First-principles data

Compound  Space group  Functional  Result
strontium copper borate  I4̄2m, No. 121  r2SCAN  unit-cell volume (44 atoms) 541.2 Å³
VMo₇  P4/mmm, No. 123  PBEsol  volume of the conventional unit cell 120.2 Å³; number of formula units Z 1; volume per atom 15.03 Å³